Calculated properties

[r2SCAN+rVV10] cubic CsK2Bi in No. 225: electrons per atom (filled shells, Bi 6p) = 4.8, band centre from the valence band top (filled shells, Bi 6p) = -0.44 eV